{"formula": "SrNd2Al2O7", "sg": "I4/mmm", "xc": "r2SCAN", "volume of the unit cell [Å³]": 280.3, "number of formula units Z": 2}
{"formula": "SnTaNbS5O", "sg": "Cm", "xc": "r2SCAN", "volume of the unit cell [Å³]": 405.3, "number of formula units Z": 2}
{"formula": "SnZnSb2", "sg": "I-42d", "xc": "PET-MAD-S 1.6 (machine-learned potential)", "volume of the unit cell (16 atoms) [Å³]": 503.0, "volume per atom [Å³]": 31.44}
{"formula": "C24H24N2O2", "sg": "P-1", "xc": "r2SCAN+rVV10", "volume of the unit cell (Z = 1) [Å³]": 460.2}